Q: What does BEEF-vdW give for Ba₄SO₃ (P4̄3m)?
A: The volume of the unit cell (8 atoms) is 243.0 Å³.